TaSnSe2 (P-6m2, hexagonal) by r²SCAN => lowest q = 0 optical phonon frequency ν_opt (minus sign if imaginary) 32.03 cm⁻¹
Mg2Sn2As3P (C2), (31-1) surface by r²SCAN+rVV10 => surface formation energy 0.81 J m-2
AuTaF6 (R-3) by r²SCAN => energy above the convex hull 104 meV atom⁻¹, cohesive energy Ec 4.77 eV per atom, calculated density 6.26 g/cc, SOC-corrected formation energy -2.670 eV per atom
SrSi2O5 (Cmce, orthorhombic), Si 2p3/2 core electrons by HSE => BE relative to the VBM 99.61 eV